Computed values

Ba6SrCa2Al6O18 (R-3m); r2SCAN; conventional cell volume (hexagonal axes) 1580 Å³; number of atoms in the cell 99; volume per atom 15.96 Å³
Rb2HgBr3Cl (Cm); PBEsol; conventional cell volume 479.3 Å³; number of formula units Z 2
Ba2Al7Sn (P-4m2); AM05; conventional cell volume 238.1 Å³; number of formula units Z 1
ordered In0.5Ga0.5S0.75Te0.25 (P3m1); HSE06+D3(BJ); conventional cell volume 200.8 Å³; number of atoms in the cell 8
C4 Ru1 Sc3 (Immm); PBE; conventional cell volume 185.3 Å³; number of formula units Z 2; volume per atom 11.58 Å³
Hf2 Mg1 (C2/m); PET-OMAD-S (machine-learned potential); conventional cell volume (6 atoms) 132.2 Å³
Ca3 Pb1 Se4 (Pmmm); PBEsol; conventional cell volume (Z = 1) 209.9 Å³
wurtzite CdS; PBE; conventional cell volume (4 atoms) 104.4 Å³
Al2 O6 Pb1 Si1 (C2/c); r2SCAN; conventional cell volume 547.2 Å³; number of formula units Z 4
rock-salt BaSe (Fm-3m); r2SCAN+rVV10; conventional cell volume 288.6 Å³; number of atoms in the cell 8
As1 K1 S2 (P-3m1); PBEsol; conventional cell volume 90.22 Å³; number of atoms in the cell 4
Si7Ge (I-42m); HSE06; conventional cell volume (16 atoms) 325.6 Å³
Al2 Ga1 Zn2 (I4/mmm); r2SCAN+SOC; conventional cell volume 175.8 Å³; number of formula units Z 2
ordered PbGe0.75Sn0.25 (Cm); HSE06; conventional cell volume (16 atoms) 497.2 Å³
Al3 Cu1 Ni1 (P3m1); PBE; conventional cell volume (Z = 1) 71.91 Å³
Ca2 O6 Sn1 Ti1 (P4/mmm); MACE-MPA-0 (machine-learned potential); conventional cell volume 126.1 Å³; number of atoms in the cell 10; volume per atom 12.61 Å³
Al2 As5 Ga4 P1 (Pmm2); PET-MAD-S 1.6 (machine-learned potential); conventional cell volume (Z = 1) 269.0 Å³
Br1 N1 Sr1 Zn1 (R-3m); LDA; conventional cell volume (hexagonal axes) 423.8 Å³; number of formula units Z 6
In4 O12 Sn3 (P1); r2SCAN; conventional cell volume 462.5 Å³; number of atoms in the cell 38
Ba2ZnGa2N4 (P21/c); r2SCAN; conventional cell volume 293.0 Å³; number of atoms in the cell 18
Al1 Co1 Cu1 Ru1 (F-43m); MACE-MPA-0 (machine-learned potential); conventional cell volume (Z = 4) 202.4 Å³; volume per atom 12.65 Å³
Au (Fm-3m); RPBE; conventional cell volume 73.25 Å³; number of atoms in the cell 4
C1 Ge3 Sn2 (P3m1); MACE-MPA-0 (machine-learned potential); conventional cell volume (6 atoms) 136.1 Å³
Mo4 Sc3 (I4/mmm); PET-OMAD-S (machine-learned potential); conventional cell volume (14 atoms) 254.4 Å³